α-elemental tin (#227) | PBE+D3(BJ) | density of states within about 0.2 eV of the Fermi level 0.064 states/eV per atom
HfTi<sub>2</sub>N<sub>3</sub> (#139) | optB88-vdW | density of states within about 0.2 eV of the Fermi level 0.381 states/eV per atom
fcc copper | r2SCAN | density of states within about 0.2 eV of the Fermi level 0.283 states/eV per atom | mean Fermi velocity 11.52 10⁵ m/s
IrRhPt<sub>2</sub> (#156) | PBEsol | density of states within about 0.2 eV of the Fermi level 1.431 states/eV per atom | mean Fermi velocity 3.490 10⁵ m/s | shear modulus (Hill average) 109.6 GPa | Young's modulus (Hill average) 293.8 GPa | elastic constant C11 508.1 GPa | elastic constant C12 218.9 GPa
L12 Au<sub>3</sub>Pd (#221) | r2SCAN (remark: doubtful) | density of states within about 0.2 eV of the Fermi level 0.334 states/eV per atom
nickeline (NiAs) (P63/mmc), +0.75% uniaxial strain along [0001] | optB88-vdW | density of states within about 0.2 eV of the Fermi level 0.593 states/eV per atom | mean Fermi velocity 5.650 10⁵ m/s | energy relative to the unstrained cell 0.326 meV/atom | uniaxial stress, positive in tension 1.001 GPa
SnSTe, free-standing 2D crystal, two layers, turned 180°, Te over S | rev-vdW-DF2 | density of states within about 0.2 eV of the Fermi level 0.452 states/eV per atom | binding energy of the two layers 0.209 J/m²
hcp zinc metal (#194) | PBEsol (remark: doubtful) | density of states within about 0.2 eV of the Fermi level 0.175 states/eV per atom | mean Fermi velocity 14.66 10⁵ m/s
Heusler LiPd2Ge (Fm-3m), -3% uniaxial strain along [001], other dimensions held | PBEsol | density of states within about 0.2 eV of the Fermi level 0.444 states/eV per atom | mean Fermi velocity 7.034 10⁵ m/s | Drude plasma energy (mean over directions) 7.159 eV | Drude plasma energy (in the basal plane) 7.386 eV | Drude plasma energy (along c) 6.681 eV | resistivity times mean free path, ρλ (mean over directions) 7.705 10⁻¹⁶ Ω m²
hcp La (P63/mmc) | r2SCAN | density of states within about 0.2 eV of the Fermi level 1.550 states/eV per atom
MoNbS4 (P-6m2), +2.4% biaxial strain in the (0001) plane, other dimensions held | PBE+D3(BJ) | density of states within about 0.2 eV of the Fermi level 0.460 states/eV per atom | energy relative to the unstrained cell 16.20 meV/atom | mean in-plane stress, positive in tension 5.737 GPa
cubic rhenium(VI) oxide (#221), -2.25% uniaxial strain along [110] | PBEsol (remark: doubtful) | density of states within about 0.2 eV of the Fermi level 0.215 states/eV per atom